First-principles data

According to r2SCAN+rVV10, Fm-3m Ir(100) on Pnma SrHfO3(010), fit 3 (remark: this method failed a lab check: work of separation) has an interface separation energy of 1.94 J/m2.